First-principles data

We ran DFT-r2SCAN on crystalline Mo3Ag on amorphous HfO2 with 7 O/nm² between them (remark: a learned potential made the glass) and found that its electrode work function (WF) after interface cleavage is 5.066 eV and its unrelaxed W_sep is 2.472 J m-2. When MgPdCuGe in F-43m, no. 216 is calculated with DFT-r2SCAN, the lightness (L*) is 74, the a* coordinate in CIELAB color space is -5, the CIELAB b* is -6 and the CIELAB chroma is 7.